First-principles data

r²SCAN+rVV10 with HSE06 band edges gives antisite Ag on the As sublattice (Ag_{As}) in Rb2AgAs3Se6 [No. 14] (at (0.28, 0.09, 0.65) on a 4e lattice site) a transition level above valence band (+1/0) of 0.09 eV, a transition level below conduction band (+1/0) of 2.05 eV, a transition level above valence band (0/-1) of 0.62 eV, a transition level below conduction band (0/-1) of 1.52 eV, a transition level above valence band (-1/-2) of 1.14 eV and a transition level below conduction band (-1/-2) of 1.00 eV.